DFT results

formula, functional, remark, result
BaCO₃(001) [Pnma]/GaN(111)A [F-43m] heterostructure, r²SCAN+rVV10 with HSE06 band edges, -, valence band offset (BaCO₃ relative to GaN) -1.92 eV; conduction band offset (BaCO₃ relative to GaN) 1.34 eV
Na₂HgO₂(001) [I4/mmm]/ZnO(10-10) [P6₃mc] heterostructure, r²SCAN+rVV10 with HSE06 band edges, -, valence band offset (Na₂HgO₂ relative to ZnO) 0.184 eV; conduction band offset (Na₂HgO₂ relative to ZnO) 0.453 eV
RbHoS₂(10-14) [R-3m]/SiC(110) [F-43m] heterostructure, r²SCAN+rVV10 with HSE06 band edges, 4f levels left out, valence band offset (RbHoS₂ relative to SiC) -0.544 eV; conduction band offset (RbHoS₂ relative to SiC) 0.388 eV
R-3m Bi2Se3(0001) on Cmce LaOS(110), r²SCAN+rVV10 with HSE06 band edges, -, valence band offset (Bi₂Se₃ relative to LaOS) -1.10 eV